{"compound": "Ba2MgO2I2", "space_group": "I4/mmm", "method": "DFT (PBEsol)", "unit-cell volume [Å³]": 352.6, "number of formula units Z": 2}
{"compound": "tetragonal MnNiCu₂", "space_group": "I4/mmm", "method": "DFT (PBEsol)", "unit-cell volume [Å³]": 91.51, "number of atoms in the cell": 8}
{"compound": "tetragonal CdZn₃Se₄", "space_group": "P4̄m2", "method": "PBEsol+U", "unit-cell volume [Å³]": 190.2, "number of formula units Z": 1}
{"compound": "rhombohedral Al₅P₃BiSb", "space_group": "R3m", "method": "r²SCAN+SOC", "unit-cell volume (hexagonal axes, Z = 3) [Å³]": 726.7}
{"compound": "trigonal Be₂As₂O₇", "space_group": "P3̄", "method": "r²SCAN+rVV10", "unit-cell volume (Z = 1) [Å³]": 149.6}
{"compound": "Nb", "space_group": "Fddd", "method": "DFT (r2SCAN)", "unit-cell volume (8 atoms) [Å³]": 146.9}
{"compound": "orthorhombic ThNbB₄", "space_group": "Cmmm", "method": "DFT (r2SCAN)", "unit-cell volume (24 atoms) [Å³]": 283.4}
{"compound": "orthorhombic AgNi₃O₄", "space_group": "Cmmm", "method": "r²SCAN+U", "unit-cell volume (16 atoms) [Å³]": 158.7}
{"compound": "Ti3S3Se2Te", "space_group": "P3m1", "method": "r²SCAN+D3(BJ)", "unit-cell volume (9 atoms) [Å³]": 192.7}
{"compound": "monoclinic LiTmIn₂Cl₆", "space_group": "P2₁/c", "method": "r²SCAN+rVV10", "unit-cell volume (20 atoms) [Å³]": 511.6, "volume per atom [Å³]": 25.58}
{"compound": "cubic CaCl₂", "space_group": "Pa3̄", "method": "DFT (r2SCAN)", "unit-cell volume (Z = 4) [Å³]": 310.0}
{"compound": "monoclinic CuBeGaSe₃", "space_group": "P2₁", "method": "r²SCAN+rVV10", "unit-cell volume (12 atoms) [Å³]": 239.6}
{"compound": "orthorhombic Y₂Te₃", "space_group": "Fddd", "method": "HSEsol", "unit-cell volume (Z = 16) [Å³]": 2711}
{"compound": "Gd3Ag2In", "space_group": "P-3m1", "method": "DFT (r2SCAN)", "unit-cell volume (6 atoms) [Å³]": 152.0, "volume per atom [Å³]": 25.33}
{"compound": "rhombohedral TeI", "space_group": "R3̄m", "method": "optB86b-vdW", "unit-cell volume (hexagonal axes, 12 atoms) [Å³]": 437.3, "volume per atom [Å³]": 36.44}
{"compound": "tetragonal MnCoNi₆", "space_group": "P4/mmm", "method": "DFT (PBE)", "unit-cell volume (8 atoms) [Å³]": 89.36, "volume per atom [Å³]": 11.17}
{"compound": "monoclinic GeSi₇", "space_group": "Cm", "method": "GFN1-xTB (tight binding)", "unit-cell volume [Å³]": 356.3, "number of formula units Z": 2}
{"compound": "rock-salt SiC", "space_group": "Fm-3m", "method": "DFT (LDA)", "unit-cell volume (Z = 4) [Å³]": 64.91, "volume per atom [Å³]": 8.114}
{"compound": "cubic RuSb₁₂O₂₀", "space_group": "I23", "method": "DFT (r2SCAN)", "unit-cell volume [Å³]": 1001, "number of formula units Z": 2}
{"compound": "rhombohedral LiTaO₃", "space_group": "R3̄c", "method": "DFT (PBE)", "unit-cell volume (hexagonal axes) [Å³]": 327.1, "number of formula units Z": 6}
{"compound": "rhombohedral ZnHfO₃", "space_group": "R3c", "method": "DFT (r2SCAN)", "unit-cell volume (hexagonal axes) [Å³]": 345.9, "number of formula units Z": 6, "volume per atom [Å³]": 11.53}
{"compound": "Au", "method": "revPBE", "unit-cell volume (4 atoms) [Å³]": 74.10, "volume per atom [Å³]": 18.52}
{"compound": "tetragonal Mg₂MnPd₆", "space_group": "P4₂/mnm", "method": "DFT (r2SCAN)", "unit-cell volume (Z = 2) [Å³]": 272.7}
{"compound": "Ba2Sc2O5", "space_group": "Ima2", "method": "DFT (r2SCAN)", "unit-cell volume [Å³]": 586.8, "number of atoms in the cell": 36, "volume per atom [Å³]": 16.30}